{"formula": "ZrCr2MoN4", "sg": "P3m1", "xc": "r²SCAN", "remark": "not the ground state", "volume of the unit cell (8 atoms) [Å³]": 81.52}
{"formula": "YHf3N4", "sg": "Cmmm", "xc": "r²SCAN", "volume of the unit cell [Å³]": 194.9, "number of formula units Z": 2, "volume per atom [Å³]": 12.18}